r2SCAN meta-GGA gives the (010) surface of Nb5Ru (Cmmm) a r²SCAN adsorption energy E_ads of molecularly adsorbed N2 of -2.70 eV.